CsSb2 (C2/m) | HSE06 | theoretical smallest direct gap 1.26 eV | theoretical electronic band gap E_g with SOC included 1.07 eV | theoretical direct band gap with SOC 1.21 eV